With r2SCAN shifted to the HSE06 gap, we obtain for RbZn(HSeO3)2Br (P2/c) a RI at 589 nm (vibration direction 24° from a) of 1.74, a n (E ∥ b, λ = 589 nm) of 1.77 and a n at 589 nm along the indicatrix axis 11° from the crystallographic c axis of 1.82. Calculations on Ac3PtO6 (P2/m) with r2SCAN shifted to the HSE06 gap yield a n (E ∥ b, λ = 589 nm) of 1.96, a RI at 589 nm (vibration direction 39° from a) of 1.97 and a n at 589 nm along the indicatrix axis 25° from the crystallographic c axis of 2.22. With r2SCAN shifted to the HSE06 gap, we obtain for LaVS3 (Pnma) a real part of the refractive index for E ∥ a at 589 nm of 2.15, a n (E ∥ b, λ = 589 nm) of 2.56 and a refractive index for 589 nm light polarised parallel to the c-axis of 3.08. With r2SCAN+U shifted to the HSE06 gap, we obtain for MgV2O5 (Cmcm) a real part of the refractive index for E ∥ a at 589 nm of 1.86, a n (E ∥ b, λ = 589 nm) of 2.07 and a refractive index for 589 nm light polarised parallel to the c-axis of 1.89. With r2SCAN+rVV10 shifted to the HSE06 gap, we obtain for LiHgOCl (Pmma) a real part of the refractive index for E ∥ a at 589 nm of 2.08, a n (E ∥ b, λ = 589 nm) of 1.89 and a refractive index for 589 nm light polarised parallel to the c-axis of 2.06. Calculations on Li2BaV2O7 (R32) with r2SCAN shifted to the HSE06 gap yield a real part of the refractive index at 589 nm with the electric field perpendicular to c of 1.80 and a refractive index for 589 nm light polarised parallel to the c-axis of 1.77. With r2SCAN+U shifted to the HSE06 gap, we obtain for Rb2Co(SO4)2·6H2O Tutton's salt an index of refraction at 589 nm approximately perpendicular to the bc-plane of 1.51, a n (E ∥ b, λ = 589 nm) of 1.52 and a n at 589 nm along the indicatrix axis 5° from the crystallographic c axis of 1.53. In experiments on Rb2Co(SO4)2·6H2O (P21/c), the refractive index is 1.486 (monoclinic, least principal value). With r2SCAN+rVV10 shifted to the HSE06 gap, we obtain for C8H28Cu2N12O6S6 (P-1) a RI at 589 nm (vibration direction 43° from a) of 1.77, a 589 nm refractive index along an indicatrix axis inclined at 23° to b of 1.84 and a n at 589 nm along the indicatrix axis 29° from the crystallographic c axis of 1.88. Calculations on Ba2ZnNpS5 (Cmc21) with r2SCAN+rVV10 shifted to the HSE06 gap yield a real part of the refractive index for E ∥ a at 589 nm of 2.48, a n (E ∥ b, λ = 589 nm) of 2.43 and a refractive index for 589 nm light polarised parallel to the c-axis of 2.33. With r2SCAN+rVV10 shifted to the HSE06 gap, we obtain for Rb3Sr2NpTe6 (C2/m) a RI at 589 nm (vibration direction 5° from a) of 1.82, a n (E ∥ b, λ = 589 nm) of 2.31 and a refractive index at 589 nm for light polarized nearly perpendicular to the ab plane of 2.70. Calculations on CsAgBrF (P63mc) with r2SCAN+rVV10 shifted to the HSE06 gap yield a real part of the refractive index at 589 nm with the electric field perpendicular to c of 1.82 and a refractive index for 589 nm light polarised parallel to the c-axis of 1.68. With r2SCAN+rVV10 shifted to the HSE06 gap, we obtain for C8H6CrO4 (P-1) a 589 nm refractive index along an indicatrix axis inclined at 33° to b of 1.94, a RI at 589 nm (vibration direction 29° from a) of 1.95 and a n at 589 nm along the indicatrix axis 48° from the crystallographic c axis of 2.02. Calculations on RbTlS3 (P21) with r2SCAN+rVV10 shifted to the HSE06 gap yield a RI (λ = 589 nm, ⊥ ab plane) of 2.54, a n (E ∥ b, λ = 589 nm) of 2.92 and a real part of the refractive index for E ∥ a at 589 nm of 3.06. Calculations on Rb2CdZn2O4 (C2/m) with r2SCAN shifted to the HSE06 gap yield a RI (λ = 589 nm, ⊥ ab plane) of 1.89, a real part of the refractive index for E ∥ a at 589 nm of 1.96 and a n (E ∥ b, λ = 589 nm) of 1.98. With r2SCAN shifted to the HSE06 gap, we obtain for SrIn2F6 (C2/c) a n (E ∥ b, λ = 589 nm) of 1.54, a refractive index for 589 nm light polarised parallel to the c-axis of 1.54 and a n(589 nm) for E ⊥ bc of 1.68. Calculations on SrGe3Se4 (Pm) with r2SCAN+rVV10 shifted to the HSE06 gap yield a RI at 589 nm (vibration direction 38° from a) of 3.70, a n at 589 nm along the indicatrix axis 38° from the crystallographic c axis of 3.87 and a n (E ∥ b, λ = 589 nm) of 4.66. Calculations on KUVCl6 (P-31c) with r2SCAN+U+rVV10 shifted to the HSE06 gap yield a real part of the refractive index at 589 nm with the electric field perpendicular to c of 1.76 and a refractive index for 589 nm light polarised parallel to the c-axis of 1.70. With r2SCAN+U shifted to the HSE06 gap, we obtain for Bi2MnF12 (P1) a 589 nm refractive index along an indicatrix axis inclined at 41° to b of 1.82, a n at 589 nm along the indicatrix axis 29° from the crystallographic c axis of 1.90 and a RI at 589 nm (vibration direction 32° from a) of 1.93. Calculations on Cm(CO3)F (P-62m) with r2SCAN shifted to the HSE06 gap yield a real part of the refractive index at 589 nm with the electric field perpendicular to c of 1.75 and a refractive index for 589 nm light polarised parallel to the c-axis of 1.83. With r2SCAN+rVV10 shifted to the HSE06 gap, we obtain for TlNdP2S7 (P21/c) an index of refraction at 589 nm approximately perpendicular to the bc-plane of 2.49, a n (E ∥ b, λ = 589 nm) of 2.52 and a n at 589 nm along the indicatrix axis 3° from the crystallographic c axis of 2.56. With r2SCAN shifted to the HSE06 gap, we obtain for SrSeO3 (P21/c) a RI at 589 nm (vibration direction 9° from a) of 1.73, a n (E ∥ b, λ = 589 nm) of 1.83 and a refractive index at 589 nm for light polarized nearly perpendicular to the ab plane of 1.88. With r2SCAN+U shifted to the HSE06 gap, we obtain for Li2CdMnF6 (R3) a real part of the refractive index at 589 nm with the electric field perpendicular to c of 1.51 and a refractive index for 589 nm light polarised parallel to the c-axis of 1.50. Calculations on K3In3SnBr8 (R-3m) with r2SCAN+rVV10 shifted to the HSE06 gap yield a real part of the refractive index at 589 nm with the electric field perpendicular to c of 2.05 and a refractive index for 589 nm light polarised parallel to the c-axis of 2.04. With r2SCAN+rVV10 shifted to the HSE06 gap, we obtain for PuO2(NO3) (Imm2) a real part of the refractive index for E ∥ a at 589 nm of 1.82, a n (E ∥ b, λ = 589 nm) of 1.87 and a refractive index for 589 nm light polarised parallel to the c-axis of 1.77. With r2SCAN shifted to the HSE06 gap, we obtain for CsLuMo2O8 (P-3m1) a real part of the refractive index at 589 nm with the electric field perpendicular to c of 1.81 and a refractive index for 589 nm light polarised parallel to the c-axis of 1.84. With r2SCAN+U shifted to the HSE06 gap, we obtain for La2CoO5 (P1) a RI at 589 nm (vibration direction 19° from a) of 2.53, a 589 nm refractive index along an indicatrix axis inclined at 18° to b of 2.54 and a n at 589 nm along the indicatrix axis 11° from the crystallographic c axis of 2.73. With r2SCAN+U shifted to the HSE06 gap, we obtain for TaVF6 (R-3m) a real part of the refractive index at 589 nm with the electric field perpendicular to c of 1.68 and a refractive index for 589 nm light polarised parallel to the c-axis of 1.65. Calculations on C2H8Cl2CoN4S2 (Cc) with r2SCAN+rVV10 shifted to the HSE06 gap yield a n (E ∥ b, λ = 589 nm) of 1.67, a refractive index for 589 nm light polarised parallel to the c-axis of 1.78 and a n(589 nm) for E ⊥ bc of 1.87. With r2SCAN+U shifted to the HSE06 gap, we obtain for Ba4FePu3O12 (P-1) a 589 nm refractive index along an indicatrix axis inclined at 53° to b of 2.19, a RI at 589 nm (vibration direction 54° from a) of 2.36 and a n at 589 nm along the indicatrix axis 53° from the crystallographic c axis of 2.38. With r2SCAN shifted to the HSE06 gap, we obtain for Sr2LaGa11O20 (Cm) a RI at 589 nm (vibration direction 9° from a) of 1.82, a n (E ∥ b, λ = 589 nm) of 1.83 and a refractive index at 589 nm for light polarized nearly perpendicular to the ab plane of 1.86. With r2SCAN+U shifted to the HSE06 gap, we obtain for Sr2ScMoO6 (P-1) a RI at 589 nm (vibration direction 59° from a) of 2.28, a RI at 589 nm (vibration direction 31° from a) of 2.31 and a 589 nm refractive index along an indicatrix axis inclined at 23° to b of 2.35. With r2SCAN+rVV10 shifted to the HSE06 gap, we obtain for Cs3PrY2Se6 (C2/m) a RI (λ = 589 nm, ⊥ ab plane) of 2.35, a n (E ∥ b, λ = 589 nm) of 2.45 and a real part of the refractive index for E ∥ a at 589 nm of 2.45.